Calculated properties

NiCu₃ (P4/mmm, No. 123), Ni(Cu) (q = 0) (next to 12 Cu), 32-site supercell by DFT-r2SCAN -> mean outward relaxation of the nearest neighbours around the defect -0.010 angstrom, maximum change in position of a host atom 0.013 angstrom
Cu₂BeGeTe₄ (I-4, No. 82) by HSE06+D3 -> net spin moment 0.00 μB per atom
Cr₃NbS₈ (R-3m, No. 166) by r2SCAN + SOC -> μ₀M_spin 0.37 T
Mg2NF (I41/amd) by DFT-r2SCAN -> nearest-neighbour Mg–F distance 2.12 angstrom, nearest-neighbour Mg–N distance 2.12 angstrom
TiRh₄Ir (Cmmm, No. 65) by DFT-r2SCAN -> real part ε_1 of the complex permittivity for 633 nm light -15, ε_2 at 633 nm 40
SrSnAs (P4/nmm) by r2SCAN+rVV10 -> elastic constant C11 71.3 GPa, elastic constant C12 48.5 GPa, elastic constant C13 9.9 GPa, elastic constant C33 112 GPa, elastic constant C44 17.1 GPa, elastic constant C66 46.4 GPa
K₃Sc₃NpS₈ (R-3m, No. 166) by r2SCAN+rVV10 -> mean Bader charge on potassium atoms 0.81 e, mean Bader charge on scandium atoms 1.89 e, mean Bader charge on neptunium atoms 2.02 e, mean Bader charge on sulfur atoms -1.27 e
BaMo2O4(PO4)2 (P21/c) by DFT-r2SCAN -> highest principal lattice thermal conductivity (LTC) at 300 K from an r2SCAN phonon BTE calculation 3.24 W/m-K